Computed values

| compound | symmetry | method | remark | result |
|---|---|---|---|---|
| ThRu3C | Pm-3m | r2SCAN | - | total magnetic moment 0.00 μB per formula unit |
| Heusler Co2TiSn | Fm-3m | r2SCAN | - | net magnetic moment 2.0 μB per formula unit |
| Ga2W4VTa | P-4m2, tetragonal | r2SCAN | - | net moment 0.00 μB/formula unit |
| CuCo | P-3m1, trigonal | PBEsol | other calculations of this phase find no net moment | magnetic moment per formula unit 1.60 μB |
| FeGeF8 | Pmn21, orthorhombic | r²SCAN+U+rVV10 | - | net moment per formula unit 0.00 μB |
| Mg3RuGa2 | Immm | r2SCAN | - | total spin moment 0.00 μB/formula unit |
| V2BiLuO8 | I-4m2, tetragonal | r²SCAN+rVV10 | - | magnetic moment 0.00 μB/formula unit |
| ZrYO2N | Pna21, orthorhombic | r2SCAN | - | net magnetic moment per formula unit 0.00 μB |
| Mn3Sn2Se2 | R-3m | r2SCAN | - | total magnetic moment per formula unit 3.46 μB |
| VIn2CsS4 | I-42m, tetragonal | PBE | - | total spin moment per formula unit 0.00 μB |
| half-Heusler SnAuTm | - | PBEsol | other calculations of this phase find no net moment | net magnetic moment 1.54 μB per formula unit |
| monoclinic Ni3Ta | - | r²SCAN+D3 | - | net magnetic moment per formula unit 0.00 μB |